According to r2SCAN+U, the cesium chromium osmium oxide CsCr₂OsO₆ (Cmcm, orthorhombic) has a volume of 16 Å3/atom.
According to r²SCAN, the (0001) C40 niobium digermanide surface has a surface energy σ of 1.9 J m⁻².
At the r2SCAN+rVV10 level, the Cu-Sn-Bi compound CuSn₂Bi₃ (P4/mmm, tetragonal) shows a net spin moment of 0.0 μ_B/atom.
According to r²SCAN, the Hf-Rh-In compound Hf₄RhIn (P4/mmm, tetragonal) has an electric field gradient (EFG) V_zz at rhodium nuclei of -4.87 ×10²¹ V/m², an EFG asymmetry parameter η at the Rh site of 0.00, an electric field gradient (EFG) V_zz at indium nuclei of -6.76 ×10²¹ V/m², an EFG asymmetry parameter η at the In site of 0.00, an In quadrupolar coupling magnitude of 126 MHz and a highest pure quadrupole resonance frequency of indium of 21.0 MHz.